Simulation summary

LaTl2Sn (No. 123) by DFT (r2SCAN) → mean Bader atomic volume of lanthanum 23.9 Å³, mean Bader atomic volume of thallium 29.3 Å³, mean Bader atomic volume of tin 31.6 Å³
K2BaSnI6 (No. 146) by hybrid DFT (HSE06) → V/N 49.6 Å³/atom
scheelite gadolinium vanadate by DFT (r2SCAN) → Néel temperature 2.2 K, molecular-field ordering temperature 3.6 K, θCW -4.5 K, magnon bandwidth W 0.29 meV, fastest spin-wave speed 0.12 km/s, minimum magnon velocity v_min 0.07 km/s [lab value: GdVO4 (zircon, I41/amd): Néel temperature 2.5 K (magnetic measurements)]
strontium molybdate(IV) (No. 2) by r2SCAN+U → energy above the convex hull 0.0 meV/atom, D_calc 5.99 g cm⁻³ [lab value: SrMoO3 (perovskite, Pm-3m): density 6.12 g/cm³ (from unit-cell volume)]
AgBSe2 (No. 2), at T = 300 K by r2SCAN+rVV10 → frequency at 50% cumulative lattice thermal conductivity 22 cm-1, frequency at 90% cumulative lattice thermal conductivity 71 cm-1
ZrSnO4 (No. 7) by DFT (r2SCAN) → calculated direct gap Eg^dir 3.85 eV
BaSr(CN2)Br2 (No. 8) by DFT (r2SCAN) → principal EFG component Vzz at the Ba site 3.38 ×10²¹ V/m², ηQ(Ba) 0.89, abs(CQ) for Ba 19.3 MHz, highest Ba NQR frequency 10.8 MHz, principal EFG component Vzz at the Sr site 3.41 ×10²¹ V/m², ηQ(Sr) 0.29
Y6C2PS3 (No. 12) by DFT (r2SCAN) → stiffness matrix element C44 78.4 GPa, stiffness matrix element C55 79.6 GPa, stiffness matrix element C66 76.0 GPa, stiffness matrix element C15 -16.0 GPa, stiffness matrix element C25 16.7 GPa, stiffness matrix element C35 0.0 GPa
dicopper antimonide (No. 12) by r2SCAN+rVV10 → Cu 3d partial density of states at the Fermi level per eV per Cu atom 0.10, Sb 5s partial density of states at the Fermi level per eV per Sb atom 0.048, Sb 5p partial density of states at the Fermi level per eV per Sb atom 0.49
MnCoNiZn (No. 216) by DFT (r2SCAN) → 3d-projected electron count per Zn site in the occupied bands 9.9, mean energy of the filled zinc 3d states measured from the Fermi level -7.02 eV
CrSnO4 (No. 14), (11-1) surface, O-terminated, with O and Cr2Sn2O4 beneath, from the bulk band edges by DFT (r2SCAN) → valence band maximum below the vacuum level 6.02 eV
Ca2CuGe3 (No. 191) by DFT (r2SCAN) → unscreened Drude plasma energy 2.92 eV, minimum unscreened plasma energy over polarizations 2.53 eV, energy of the lowest plasmon mode 14.04 eV, solar absorptivity of the opaque material 56 %, width of the hyperbolic frequency range 0.00 eV
AgPdF6 (No. 2) by DFT (r2SCAN) → F_vib(50 K) 52 meV/atom, F_vib(100 K) 49 meV/atom, F_vib(200 K) 35 meV/atom, F_vib(298 K) 13 meV/atom, F_vib(600 K) -95 meV/atom, F_vib(1000 K) -294 meV/atom
OsSbSe (No. 14), substitutional nitrogen on the selenium site (N_Se), growth conditions most conducive to defect formation by r2SCAN with HSE06 band edges (remark: further charges may be stable) → formation energy with the Fermi level at midgap 3.74 eV
beta-VO(SO4) (Pnma), (011) surface, ending in half a plane of O over S, half a plane of O and 2 O by r2SCAN+U → specific surface energy 0.58 J m⁻²
YSnF7 (P21/c), Y on Sn's site by hybrid DFT (HSE06) (remark: further charges may be stable) → (0/1-) thermodynamic transition level above the valence band edge 1.60 eV, (0/1-) thermodynamic transition level below the conduction band edge 6.07 eV
La6Al3S14 (No. 143) by DFT (r2SCAN) → stiffness matrix element C11 105 GPa, stiffness matrix element C12 44.1 GPa, stiffness matrix element C13 47.3 GPa, stiffness matrix element C33 74.4 GPa, stiffness matrix element C44 30.5 GPa, stiffness matrix element C14 1.6 GPa
ZnMnF6 (No. 148) by r2SCAN+U → saturation magnetisation μ_0M_s 0.37 T [lab value: saturation moment per atom 0.359 μB (LiSbF6 type, 4.2 K, magnetization vs 1/H)]
AcPaPt2Ge2 (No. 164) by DFT (r2SCAN) → Ac 6d partial density of states at the Fermi level per eV per Ac atom 0.087, Ac 5f partial density of states at the Fermi level per eV per Ac atom 0.028, Pa 6d partial density of states at the Fermi level per eV per Pa atom 0.10, Pa 5f partial density of states at the Fermi level per eV per Pa atom 0.35, Pt 5d partial density of states at the Fermi level per eV per Pt atom 0.042, Ge 4s partial density of states at the Fermi level per eV per Ge atom 0.001
Mg3CdPbO6 (No. 160) by DFT (r2SCAN) → heat of formation -1.81 eV/atom
BaNd2CoS5 (No. 140) by DFT (r2SCAN) → shortest Co–S bond length 2.25 Å, shortest Nd–S bond length 2.80 Å, shortest Ba–S bond length 3.39 Å
ordered Al0.5Ga0.5AsO4 (No. 119) by DFT (r2SCAN) → direction-averaged hole mass mh (harmonic mean) 1.739 m₀, maximum zone-centre phonon frequency ω_max of the modelled cell 943.1 cm-1
TiNi6Cu (No. 123) by DFT (r2SCAN) → d(log moment)/d(log volume) 1.73, bulk modulus 207 GPa
orthorhombic gadolinium aluminate, neutral oxygen vacancy (V_O), O-rich chemical potential, lattice site 4c, frac. coords. [0.48, 0.25, 0.57] by DFT (r2SCAN) → formation energy before geometry optimization 6.97 eV, change in total magnetic moment 0.0 μB